{"compound": "Y3ScO6", "space_group": "R-3", "method": "DD-RSH-CAM", "calculated fundamental gap at the DD-RSH-CAM level [eV]": 7.57}